| Crystal | Space group | System | Functional | Remark | Result |
|---|---|---|---|---|---|
| MgCu2HfTe4 | I-42m, No. 121 | -3% equibiaxial strain in (001), other strain components zero | LC-ωPBE | - | calculated smallest direct gap 6.237 eV |
| SrCaMn2O6 | Pmc21 | - | r2SCAN+U | - | field gradient Vzz (Sr) -3.67 ×10²¹ V/m²; field gradient's asymmetry (Sr) 0.79; quadrupole coupling size (Sr) 27.0 MHz; highest NQR line (Sr) 4.27 MHz; field gradient Vzz (Ca) -1.70 ×10²¹ V/m²; field gradient's asymmetry (Ca) 0.78 |
| BaHfWN4 (110) surface | P2_1/m, No. 11 | 7.9 Å thick | TPSS | - | surface ionization energy 3.7 eV |
| α-MnS | - | 300 K | DFT-r2SCAN | These force constants put the top of the spectrum at 303 cm⁻¹, where frozen waves give 320, so the fit is doubtful | median free path (heat carriers) 48 nm; median speed (heat carriers) 3.2 km/s; median lifetime (heat carriers) 15 ps |
| Ba2AgIn7 | P-4m2, No. 115 | - | DFT-r2SCAN | - | energy of formation -0.5 eV/atom |
| Si0.4286N0.5714 glass | - | fluorine-on-nitrogen substitution, arithmetic mean over sites, Fermi level at EV, with respect to molecular F2 and molecular N2 | DFT-HSE06 | this method failed its lab check in oxides; a learned potential made the glass; a lower structure may be missing; the carrier often lies away from the defect | formation energy (charge +1) -1.21 eV; formation energy (charge -1) 2.29 eV |
| Sc6Ni5Ge | Immm, No. 71 | - | DFT-r2SCAN | - | absorption of a small sphere in water (400 to 700 nm) 16 μm²/μm³; absorption of a small sphere in water (700 to 1350 nm) 11 μm²/μm³ |
| Mg5RhAu2 | Pbam, No. 55 | - | DFT-r2SCAN | - | width of hyperbolic range 0.00 eV; mean interband ε2 from 800 to 2500 nm 57 |
| CsLi2HoI6 | R-3, No. 148 | - | DFT-HSE06 | 4f levels left out | calculated band gap 4.4 eV |
| SrLaMnTiO6 | P1, No. 1 | - | r2SCAN+U | - | elastic constant (C45) -6.0 GPa; elastic constant (C46) -4.6 GPa; elastic constant (C56) -9.0 GPa |
| Rb3Ga(IO3)6 | P-1, No. 2 | - | DFT-r2SCAN | - | mean Bader charge (Rb) 0.89 e; mean Bader charge (Ga) 2.09 e; mean Bader charge (I) 2.70 e; mean Bader charge (O) -1.16 e |
| scheelite-structured CaMoO4 (001)/Pd (001) interface | - | - | r2SCAN+rVV10 with HSE06 band edges | - | electron barrier 1.12 eV |
| Sr3(BO3)2 | R-3c | - | r2SCAN shifted to the HSE06 gap | - | refractive index at 589 nm (across c) 1.74; refractive index at 589 nm (along c) 1.65 |
| FeO | C2/m | - | DFT-HSE06 | - | calculated band gap 2.3 eV |
| Zr2ON2 | Cc, No. 9 | - | DFT-r2SCAN | - | hole mass (at 14° from the normal to the ab plane) 1.4 m_e; hole mass (at 14° from a) 2.3 m_e; hole mass (along b) 2.5 m_e |
| Al25O62.5Si12.5 glass | - | hydrogen-on-oxygen substitution | DFT-HSE06 | this method missed its lab check; a learned potential made the glass; HSE06 spreads holes too much in silica; only 2 of 6 sites gave a value | standard deviation over sites of the vertical level above valence band (charge -1 to 0) 0.11 eV |
| YCuMgTe3 | P2_1/m, No. 11 | electrons | r2SCAN + SOC | The undoped crystal's own electrons and holes change the coefficient by 10 μV/K or more up to 10¹⁸ per cm³ at 600 K and up to 10¹⁹ at 900 K, and the second set's often at heavier doping and lower temperature too. Those values hang on the gap, and on giving electrons and holes the same relaxation time. r2SCAN usually makes a gap too narrow. HSE06 gives these bands a gap of 0.88 eV | Seebeck coefficient at 900 K (doping 1e+18 per cm³) -103 μV/K; Seebeck coefficient at 900 K (doping 1e+19 per cm³) -312 μV/K; Seebeck coefficient at 900 K (doping 1e+20 per cm³) -178 μV/K; Seebeck coefficient at 900 K (doping 1e+21 per cm³) -80 μV/K |
| C18H33N3O5 | P1, No. 1 | - | r2SCAN+rVV10 | - | nearest neighbours (H–N) 1.02 Å; nearest neighbours (C–H) 1.09 Å; nearest neighbours (C–O) 1.23 Å; nearest neighbours (O–N) 1.38 Å |
| Pd5AgAu2 | Pbam, No. 55 | - | DFT-r2SCAN | - | interband ε2 (0.5 eV) 73; interband ε2 (0.75 eV) 43; interband ε2 (1 eV) 35; interband ε2 (1.25 eV) 29; interband ε2 (1.5 eV) 23; interband ε2 (2 eV) 16 |
| Ca2PaPuN4 | P2/m | - | DFT-r2SCAN | - | energy of formation -1.6 eV/atom |
| KNaRu2O6 (201) surface | P4/mmm, No. 123 | - | DFT-r2SCAN | may be polar | surface energy 0.9 J/m2 |
| Pd8AgBi2 | Immm, No. 71 | - | DFT-r2SCAN | - | mean interband ε2 from 800 to 2500 nm 41 |
| La2YAl3 | Cmmm, No. 65 | - | DFT-r2SCAN | - | interband ε2 (3 eV) 14; interband ε2 (5 eV) 4.4 |
| NiIrTeO6 | P-31c | at 600 K | r2SCAN+U | - | lattice thermal conductivity (a) 5.0 W/(m K); lattice thermal conductivity (b) 5.0 W/(m K); lattice thermal conductivity (c) 3.3 W/(m K) |
| NbFe4Ni | F-43m, No. 216 | - | DFT-r2SCAN | - | nearest neighbours (Fe–Fe) 2.37 Å; nearest neighbours (Fe–Ni) 2.78 Å; nearest neighbours (Nb–Fe) 2.78 Å |
| In2AlMoO6 | R3, No. 146 | 300 K | r2SCAN+U | - | lattice thermal conductivity within one 100 nm grain (a) 6.1 W/(m K); lattice thermal conductivity within one 100 nm grain (b) 6.1 W/(m K); lattice thermal conductivity within one 100 nm grain (c) 5.6 W/(m K) |
| CsCuCdS2 | Cmme | - | r2SCAN+rVV10 | - | distance to the next valence band 0.08 eV |
| RbBe2CrF8 | R-3, No. 148 | - | r2SCAN+U | - | distance to the next valence band of its spin 0.07 eV; distance to the valence top of the other spin 1.23 eV |
| Zr4Pt7Ge6 | Im-3m, No. 229 | - | DFT-PBEsol | - | density of states within about 0.4 eV of the Fermi level 0.727 states/eV per atom |
| Bi2CdCoO6 | P1 | - | r2SCAN+U | - | mean Bader basin volume (Bi) 15.5 Å³; mean Bader basin volume (Cd) 14.9 Å³; mean Bader basin volume (Co) 9.6 Å³; mean Bader basin volume (O) 13.5 Å³ |
| Te38Ge34As28 glass | - | - | r2SCAN with HSE06's shift | a learned potential made the glass | refractive index at 1550 nm 4.276 |
| MnGa2S4 | P-42m, No. 111 | - | DFT-r2SCAN | - | isochoric specific heat at 298 K 0.483 J/(g K) |